Computed values

LC-ωPBE predicts that hemusite (Cu6SnMoS8) (at 8 GPa) has a calculated band gap of 6.31 eV.